Computed values

* BiAg2PO6 (C2/m): PET-MAD-S 1.6 (machine-learned potential) unit cell volume 555.9 Å³, number of atoms in the cell 40
* MoNbN (P4/nmm): DFT-r2SCAN unit cell volume (6 atoms) 74.46 Å³
* zincblende hafnium carbide: DFT-PBEsol unit cell volume (Z = 4) 124.6 Å³
* cotunnite-type stannous chloride (Pnma): LAK unit cell volume (12 atoms) 340.3 Å³, volume per atom 28.36 Å³
* LuY2LaO6 (P3m1): DFT-r2SCAN unit cell volume 140.4 Å³, number of atoms in the cell 10
* Al2CdSiSb4 (I-42m): r2SCAN+rVV10 unit cell volume 471.8 Å³, number of formula units Z 2, volume per atom 29.49 Å³
* Pd3Sr2O8 (R-3m): DFT-PBE unit cell volume (hexagonal axes) 560.4 Å³, number of atoms in the cell 39, volume per atom 14.37 Å³
* Hf3S2Se2Te2 (P3m1): rev-vdW-DF2 unit cell volume (9 atoms) 229.6 Å³